crystal & space group & functional & CIELAB lightness L* & CIE a* & CIELAB b* & CIELAB chroma C* \\
\hline
Sr$_8$Cu$_3$In$_4$N$_5$ & Immm & r2SCAN meta-GGA & 72 & 1 & -1 & 2 \\
Ni$_2$TiGa & P6$_3$/mmc & r2SCAN meta-GGA & 76 & 1 & 2 & 3 \\
CoCuZnGa & P4mm & r2SCAN meta-GGA & 75 & 6 & 0.00 & 6 \\
MnCoRhAl & F$\bar{4}$3m & r2SCAN meta-GGA & 79 & -1 & 3 & 3 \\
NbMn$_4$Zn & F$\bar{4}$3m & r2SCAN meta-GGA & 83 & 1 & 4 & 4 \\
Hf$_6$RuZn$_5$ & Cmmm & r2SCAN meta-GGA & 80 & 0.00 & 1 & 1 \\
W$_2$RhB$_2$ & P4/mbm & r2SCAN meta-GGA & 77 & -2 & 0.00 & 2 \\
FeCoAlGe & F$\bar{4}$3m & r2SCAN meta-GGA & 76 & 3 & 6 & 7 \\
ScTiIr & Pnma & r2SCAN meta-GGA & 72 & 7 & -3 & 7 \\
ZrGeAs & Pnma & r2SCAN meta-GGA & 74 & -1 & -5 & 5 \\
PrPtSn & Pnma & r2SCAN meta-GGA & 71 & 2 & 2 & 3 \\
ScPtSi$_3$ & P2/m & r2SCAN meta-GGA & 75 & 1 & 0.00 & 1 \\